crystal	symmetry	case	theory	result
Co2F6Mg	R3, rhombohedral	-	r²SCAN+U	gap slope with pressure -22.3 meV/GPa; calculated gap slope with log volume 1.56 eV; calculated least direct gap slope with log volume 1.53 eV; log moment slope with log volume 0.02; hydrostatic bulk modulus 69.7 GPa
Cl6SrTc	R-3, rhombohedral	-	r²SCAN + SOC	magnetic anisotropy constant -0.086 MJ/m³; magnetic anisotropy energy -0.11 meV per magnetic atom
Gd5I3O10Te2	C2/m, monoclinic	155Gd Mössbauer spectrum	r²SCAN	mean isomer shift against a source in SmPd3 0.55 mm/s
CuS2Sc4Se	P2/m, monoclinic	-	TM	volume 18 Å³/atom
orthorhombic CuO2Sr	-	-	vdW-DF-cx	density of states within about 0.2 eV of the Fermi level 0.174 states/eV per atom
Cu3Li2O14Se4	C2/c, monoclinic	-	r²SCAN	electron density of states mass 15 m_e; effective density of conduction states at 300 K 1.4e+21 per cm³; distance to the next conduction band of its spin 0.00 eV; hole mass 3.6 m_e; hole density of states mass 6.7 m_e; effective density of valence states at 300 K 4.4e+20 per cm³
Pt2BiTe	P-6m2	-	r²SCAN	width of hyperbolic range 0.00 eV; mean interband ε2 from 800 to 2500 nm 63
PtV11	Immm, orthorhombic	-	r²SCAN	mean Bader basin volume (V) 12.5 Å³; mean Bader basin volume (Pt) 22.4 Å³
Al2CuFe	P4/mmm, tetragonal	-	r²SCAN	reflectance (450 nm) 42 %; reflectance (550 nm) 47 %; reflectance (633 nm) 53 %; reflectance (650 nm) 54 %
K2TeO4 (potassium tellurate)	I4/mmm, tetragonal	-	RPA@r²SCAN	energy of formation -1.6 eV/atom
Gd2O6W	P2/c, monoclinic	-	r²SCAN	mean Bader basin volume (Gd) 14.0 Å³; mean Bader basin volume (W) 9.0 Å³; mean Bader basin volume (O) 13.1 Å³
BiCdIrO6	P-31c, trigonal	-	r²SCAN shifted to the HSE06 gap	calculated onset above band gap 0.07 eV; onset of direct absorption at 10 per μm 0.92 eV; direct absorption at 589 nm 27 per μm; efficiency of an ideal solar cell 0.5 μm thick by direct absorption 25.6 %